First-principles data

compound	space group	system	functional	remark	result
MoYN2	No. 62	-	r²SCAN+DMFT at 600 K, paramagnetic	-	correlation-induced mass enhancement calculated with DMFT 1.07; DMFT Sommerfeld coefficient Cel/T per formula unit 0.6 mJ/(mol K²); DMFT instantaneous local magnetic moment 1.68 Bohr magnetons; local magnetic moment at long times in dynamical mean-field theory 0.05 Bohr magnetons; DMFT bandgap Eg in the PM phase 0.0 eV
MgAs2(211)	No. 98	terminated by a half layer of As, with MgAs beneath, from the bulk band edges	HSE06	-	surface EA 3.78 eV
In6W0.75Te0.25O12	No. 148	disordered solid solution	r²SCAN	-	average first-neighbour W–O interatomic distance 1.93 angstrom; average first-neighbour Te–O interatomic distance 1.94 angstrom
Cs2UBr6	Fm-3m	-	HSE06	-	electronic contribution to the dielectric constant 3.00; refraction index 1.73; linear birefringence 0.000; sub-bandgap reflectance 0.072; electronic contribution to the polarizability 33.8 Å³ per formula unit
Cr(BF4)2	C2/c	(10-1) surface, ending in F over F and B, from the bulk band edges	r²SCAN+U	-	E_vac − E_VBM 7.09 eV
Li2Sn3PbTe6	C2/m	on the lattice of Li2Sn3GeTe6	r²SCAN	-	avg. NN distance rNN 2.966 angstrom; average distance from the Pb site to its 6 nearest neighbors 3.103 angstrom
ZnBaSbH	No. 129	-	r²SCAN	-	E_form -0.69 eV per atom
TaNb2V	P4/mmm	-	r²SCAN	-	(ρλ)_max (worst transport axis) 11.3 ×10⁻¹⁶ Ω m²
PuCd3Tl2F12	No. 166	-	r²SCAN+U	-	Vzz(Tl) 5.28 ×10²¹ V/m²; asymmetry parameter of the electric field gradient at Tl 0.00; Vzz(Cd) 10.2 ×10²¹ V/m²; asymmetry parameter of the electric field gradient at Cd 0.87
CuPt6Fe	No. 225	-	r²SCAN	-	volume dependence of the magnetic moment, ∂ln m/∂ln V 0.85; bulk modulus −V(∂P/∂V) 246 GPa
Mo2Mg4O9	No. 15	-	r²SCAN+U	-	calculated minimum vertical gap between the valence and conduction bands 1.51 eV
RuMg2LiH7	No. 194	Tb dopant on a Li site (Tb_{Li})	r²SCAN with HSE06 band edges	further charges may be stable	E_ZPL (hole capture, initial charge +1) 3.66 eV; relaxation energy for hole capture in charge state +1 0.49 eV; average phonon energy for hole capture in charge state +1 103 meV; lower limit of the Huang-Rhys parameter for hole capture at q = +1 4.7; classical activation barrier to radiationless hole capture at a centre of charge +1 5.21 eV; photoluminescence peak energy for radiative recombination of a valence-band hole with the defect in charge state +1 3.18 eV
C5H5Br2N	No. 29	-	HSE06	-	calculated band gap Eg 3.59 eV
HgTc2O8	P-3m1	-	r²SCAN+rVV10 shifted to the HSE06 gap	-	threshold energy for direct absorption of 1 per micrometer 4.62 eV; calculated onset energy in excess of the band gap Eg 0.18 eV; threshold energy for direct absorption of 10 per micrometer 4.67 eV; α_direct at λ = 589 nm 0.00 per μm; photovoltaic efficiency limit of a 0.5 μm film from direct optical transitions 0.0 %
Zn2Ni9Cr	No. 123	-	r²SCAN	-	magnitude of the Zn quadrupole coupling constant 0.477 MHz; highest-frequency Zn NQR line 0.143 MHz
Ca2MnO4	I4/mmm	(101) surface, ending in half a plane of O over Ca, from the bulk band edges	HSE06	-	surface EA 3.28 eV
CrAg2F8	No. 2	-	r²SCAN	-	G 19 GPa; Young's modulus 51 GPa
Nb6Ta2Ti	No. 12	-	r²SCAN	-	unscreened Drude ħω_p 5.58 eV; lowest bare plasma energy over all polarisations 5.29 eV; energy of the lowest-lying plasmon 10.32 eV; plasmonic figure of merit −ε′/ε″ at 633 nm 0.32; αs (opaque sample) 31 %; visible light transmittance of a 10 nm film 28 %
Al(111) on Si3N4(10−10) (β-silicon nitride structure)	-	-	r²SCAN+rVV10	this method failed its lab check	reversible work per unit area to separate the interface into two free surfaces 2.43 J/m^2; adhesion energy Wad (capped at twice the metal's surface energy) 2.06 J/m^2; contact angle 0 °
vertical Cu2WS4/InSe heterostructure of monolayers	-	-	r²SCAN+rVV10	-	binding energy Eb 11.47 meV/Å²; interlayer spacing 3.303 angstrom; interlayer dipole step 0.019 eV
TaRu6Ga5	Cmmm	-	r²SCAN	-	interband ε2 at 3 eV 18; interband ε2 at 5 eV 9.9
VCa3Cl8	No. 166	-	r²SCAN+U+rVV10	-	magnitude of the V quadrupole coupling constant 0.117 MHz; highest-frequency V NQR line 0.025 MHz
RuZnCuO4	No. 74	-	r²SCAN	-	compression modulus 169 GPa
MnMgCl6	No. 5	-	r²SCAN+U+rVV10	-	energy of exfoliation 12.1 meV/Å²; exfoliation energy E_exf 48 meV/atom; ionisation energy of the monolayer 8.20 eV; depth of the monolayer conduction band minimum below the vacuum level 6.64 eV